Calculated properties

| Compound | Symmetry | Theory | Electrons per atom (filled shells, Mn 3d) | Band centre from the Fermi level (filled shells, Mn 3d) [eV] | Electrons per atom (filled shells, Cr 3d) | Band centre from the Fermi level (filled shells, Cr 3d) [eV] | Electrons per atom (filled shells, Te 5s) | Band centre from the Fermi level (filled shells, Te 5s) [eV] |
|---|---|---|---|---|---|---|---|---|
| monoclinic CrMn2Na3Te6 | C2/m, monoclinic | r2SCAN+rVV10 | 5.4 | -3.50 | 4.8 | -2.27 | 1.8 | -11.04 |